Simulation summary

formula; space group; system; theory; remark; result
Ba3SrNi4O8; No. 44; +0.5% uniaxial strain along [001]; r2SCAN; doubtful; hole mass (harmonic mean over directions) 1.303 m_e
C5H10F2N2; No. 15; -; HSE06; -; calculated band gap 6.80 eV